DFT results

1. orthorhombic Ge2RhY (space group Immm, No. 71), neutral missing yttrium atom, 4i site at (0, 0, 0.21), Y-rich conditions: r²SCAN formation energy 4.1 eV
2. trigonal Br6CsGeSc (space group P312, No. 149), sheared by +3% between the [11-20] and [0001] axes: r²SCAN (remark: without LO-TO splitting) top zone-centre optical mode 253 cm⁻¹
3. rhombohedral RuSeTh2 (space group R-3m, No. 166): r2SCAN+rVV10 L* value 72, colour parameter a* 2, CIELAB b* 5, CIE 1976 a,b chroma 5
4. RbYSe2 (space group R-3m), on the lattice of RbScSe2: DD-PBE0 calculated bandgap 2.6 eV
5. ReBr3 (space group R-3m): r2SCAN+rVV10 crystal density 5.93 g cm⁻³, energy relative to competing phases -70 meV per atom, cohesive energy per atom 3.55 eV atom⁻¹ [experiment: ReBr3 (phase not stated): density 6.1 g/cm³, cohesive energy 3.33 eV per atom (heats of formation)]
6. monoclinic I2N2Pb (space group C2/m, No. 12): r2SCAN+rVV10 shifted to the HSE06 gap direct absorption onset at α = 1 μm⁻¹ 3.59 eV, calculated absorption onset energy minus bandgap 0.29 eV, direct absorption onset at α = 10 μm⁻¹ 3.94 eV, α at 589 nm (direct transitions only) 0.00 per μm, maximum theoretical PV efficiency for a 0.5-micrometer-thick absorber (direct absorption only) 0.8 %
7. monoclinic Ba7Ir6O19 (space group C2/m, No. 12): r²SCAN bulk modulus K 112 GPa
8. NbMnRuIr (space group F-43m), +1% biaxial strain in the (111) plane, other dimensions held: PBEsol magnetic moment per atom 1.2 μ_B/atom
9. tetragonal Al4PdZn (space group I41/amd, No. 141): r²SCAN palladium 4d density of states at the Fermi energy per eV per palladium atom 0.093, zinc 3d density of states at the Fermi energy per eV per zinc atom 0.012, aluminum 3p density of states at the Fermi energy per eV per aluminum atom 0.32
10. rhombohedral BiGaTe2 (space group R-3m, No. 166), (10-10) face, 7.6 Å thick film: LDA surface electron affinity χ 4.5 eV
11. tetragonal CuGeIn2Sr (space group I4mm, No. 107): SevenNet-l3i5 (machine-learned potential) bulk modulus K 48 GPa
12. tetragonal N4TaZr4 (space group I4/m, No. 87): r²SCAN E_form -1.7 eV atom⁻¹
13. cubic AlFe2V (space group Fm-3m, No. 225): r²SCAN crystal density 6.96 g cm⁻³, energy relative to competing phases -43 meV per atom, cohesive energy per atom 4.66 eV atom⁻¹
14. monoclinic CrF4Sr (space group C2/c, No. 15): r2SCAN+U elastic tensor component C46 -0.6 GPa
15. amorphous Al12Ti4.6Te18.7O64.7: r2SCAN+rVV10 (remark: a learned potential made the glass; this method failed its lab check; its conductivities tend to be low) κAF at 600 K 0.765 W m-1 K-1
16. monoclinic Al3N4Y (space group Cm, No. 8), carbon dopant on a nitrogen site, 2a position with (x, y, z) = (0.57, 0, 0.27): r2SCAN with HSE06 band edges (3+/2+) triple donor level above the valence band 1.20 eV, (3+/2+) triple donor level below the conduction band 2.51 eV, (0/-) acceptor level above the valence band 2.26 eV, (0/-) acceptor level below the conduction band 1.45 eV